Simulation summary

DFT (r2SCAN) gives F₄InSc in #15 a lowest zone-centre optic mode frequency (negative when imaginary) of 34.96 cm-1, an ε_∞ (isotropic average) of 3.188 and an orientationally averaged refractive index in the long-wavelength limit of 1.785. DFT (PBEsol) gives SrCd2F6 in P-31m a lowest zone-centre optic mode frequency (negative when imaginary) of 56.51 cm-1, an ε_∞ (isotropic average) of 2.348, an orientationally averaged refractive index in the long-wavelength limit of 1.532 and a Δn (n_e − n_o) of -0.056.